Calculated properties

Q: What does r²SCAN+rVV10 give for monoclinic Tl$_{3}$PbZrTe$_{4}$I (space group P2$_{1}$/c)?
A: The ΔE$_{f}$ is -0.67 eV atom⁻¹.

Q: What does DFT-r2SCAN give for hexagonal ScMgAu$_{2}$Si$_{2}$ (space group P$\bar{6}$m2)?
A: The PDOS(E$_{F}$) of scandium 3d orbitals per eV per atom of Sc is 0.54, the PDOS(E$_{F}$) of gold 5d orbitals per eV per atom of Au is 0.061 and the PDOS(E$_{F}$) of silicon 3p orbitals per eV per atom of Si is 0.28.